* intermetallic SrMg2Pt (R3m, no. 160): r2SCAN+SOC cell volume (hexagonal axes) 314.8 Å³, number of atoms in the cell 12
* Nb8Cu2AlIn (P422): HSE cell volume 205.8 Å³, number of formula units Z 1
* TiBiMn2O6 (R3): GGA-PBEsol cell volume (hexagonal axes, 30 atoms) 344.4 Å³
* cubic ZnS: DFT-LDA cell volume (Z = 4) 147.7 Å³
* SnNbS2Se2 (P-3m1, no. 164): rVV10 cell volume (6 atoms) 138.5 Å³
* strontium gold phosphide SrAuP (P63/mmc, no. 194): CAM-B3LYP cell volume 140.1 Å³, number of atoms in the cell 6
* niobium cobalt nickel silicide Nb2CoNiSi2 (R-3m, no. 166): GGA-PBEsol cell volume (hexagonal axes) 271.1 Å³, number of atoms in the cell 18
* silver titanium vanadium oxide AgTiVO5 (Pnma, no. 62): r²SCAN cell volume 422.1 Å³, number of formula units Z 4